First-principles data

Compound, Space group, System, Functional, Remark, Bulk modulus B_0 [GPa], experiment
NiIr, I4₁/amd, -, PBEsol, -, 315, -
ZnZr₆Mg, P4/mmm, -, r2SCAN, -, 87, -
Sn₂GaY, I4/mmm, -, r2SCAN, -, 66, -
GaSc₃N, Pm3̄m, -, r2SCAN, -, 119, -
HfSrSb, I4/mmm, -, MACE-MPA-0 (machine-learned potential), -, 50, -
CdS2O3·2H2O, P21/c, -, r2SCAN+rVV10, -, 34, -
UNd₆O₁₂, R3̄, -, r2SCAN, -, 136, -
SrAu₂GeSn, Imm2, -, PBEsol, -, 75, -
Cr₄WV₅, P4/mmm, -, r2SCAN, -, 149, -
GaAgBa₄, P4/mmm, -, r2SCAN+rVV10, -, 17, -
gamma-CuBr, F4̄3m, -, vdW-DF-cx, -, 51, bulk modulus 38.7 GPa
TiIrPdGa, I-4m2, -, r2SCAN, -, 214, -
SrCaTi2SnO8, Cm, -, rigid-ion Morse (force field), doubtful: the cell is unstable against strain in DFT, 112, -
NiAu7, Fm-3m, -, r2SCAN, -, 159, -
Sr2CdGeN, P21/m, on the lattice of Sr2ZnGeN, r2SCAN, -, 66, -
Al₃Pd₂IrSc₃, P6̄2m, -, r2SCAN, -, 123, -